Task: estimate the MACE-MPA-0 (machine-learned potential) result for Cr4ZnC2P (space group No. 187).
Answer: cell volume V (8 atoms) 86.36 Å³

Q: What does PBE give for Cs2PtP2 (space group No. 63)?
A: The volume of the conventional unit cell is 664.8 Å³, the number of atoms in the cell is 20 and the volume per atom is 33.24 Å³.

Q: What does r2SCAN+D3(BJ) give for Hf2Zr2Se4Te3S (space group No. 8)?
A: The unit cell volume (24 atoms) is 652.7 Å³.

Task: estimate the r2SCAN result for Mn23B6 (space group No. 225).
Answer: unit cell volume (Z = 4) 1305 Å³ and volume per atom 11.25 Å³

Task: estimate the PBEsol result for Au12Zn3Sn (space group P4/mmm).
Answer: cell volume V 268.6 Å³, number of atoms in the cell 16 and volume per atom 16.79 Å³

Q: What does HSEsol give for Ag7AuCuSn2 (space group No. 8)?
A: The conventional cell volume is 381.0 Å³ and the number of formula units Z is 2.

Task: estimate the PET-OMat-S (machine-learned potential) result for MoNi3Cu4 (space group No. 115).
Answer: unit cell volume (Z = 1) 95.42 Å³

Q: What does r2SCAN give for CuGeBiTe (space group No. 160)?
A: The conventional cell volume (hexagonal axes) is 343.1 Å³ and the number of atoms in the cell is 12.